Task: estimate the r2SCAN-L result for BLaPtRh2 in P4/mmm, tetragonal.
Answer: cell volume 80.68 Å³, number of formula units Z 1 and volume per atom 16.14 Å³

Task: estimate the r2SCAN result for MgPb4S2Se3 in R3m, rhombohedral.
Answer: volume of the conventional unit cell (hexagonal axes, 30 atoms) 795.1 Å³

Task: estimate the r2SCAN result for lanthanum scandate in Imma, orthorhombic.
Answer: cell volume (20 atoms) 267.5 Å³ and volume per atom 13.37 Å³

Q: What does r2SCAN give for B7F12Hf2N7Rb4 in P1, triclinic?
A: The volume of the conventional unit cell is 475.2 Å³ and the number of formula units Z is 1.

Q: What does r2SCAN+rVV10 give for Li3CeTh2Te6 in C2/m?
A: The volume of the unit cell is 710.4 Å³ and the number of formula units Z is 2.

Task: estimate the r2SCAN+rVV10 result for Br10Cs4Sn3 in I4/mmm, tetragonal.
Answer: volume of the conventional unit cell 1357 Å³ and number of atoms in the cell 34

Task: estimate the HSE06 result for zinc metagermanate ilmenite.
Answer: unit cell volume (hexagonal axes, 30 atoms) 296.4 Å³

Task: estimate the PBEsol result for Al3Mn4Zn in Im-3m, cubic.
Answer: cell volume (16 atoms) 199.1 Å³

Q: What does PET-MAD-S 1.6 (machine-learned potential) give for AsHgP in C2, monoclinic (remark: doubtful: it relaxed to a cell whose proportions differ from the given one's by over 8%)?
A: The conventional cell volume (12 atoms) is 281.3 Å³.

Task: estimate the PBEsol result for Sc2TiN3 in I4/mmm.
Answer: unit cell volume 125.2 Å³ and number of formula units Z 2

Q: What does HSE06 give for RbSnP in R3m?
A: The unit-cell volume (hexagonal axes) is 284.1 Å³ and the number of atoms in the cell is 9.

Task: estimate the r2SCAN result for Ga3InNb12 in Pmmm, orthorhombic.
Answer: volume of the unit cell 281.1 Å³, number of atoms in the cell 16 and volume per atom 17.57 Å³